SrZrSb (space group I4/mmm), (001) plane strained biaxially by +2.4% by DFT (PBEsol) → volume 29.3 Å³ per atom
Ni2RhS4 (space group Imma) by r2SCAN meta-GGA → volume 15.5 Å³ per atom
AuCuBr6 (space group R-3) by SG4 → volume 26.3 Å³ per atom
MgO4 (space group P2/m) by DFT (PBEsol) → volume 11.5 Å³ per atom
La2Zn7Ge (space group P-4m2) by r2SCAN meta-GGA → volume 19.4 Å³ per atom
TlRuO3 (space group R-3) by r2SCAN meta-GGA → volume 16.8 Å³ per atom
La2ZnCoO6 (space group R-3) by r²SCAN+U → volume 11.6 Å³ per atom
LaYTl2TeS3 (space group Pm) by r2SCAN meta-GGA → volume 30.5 Å³ per atom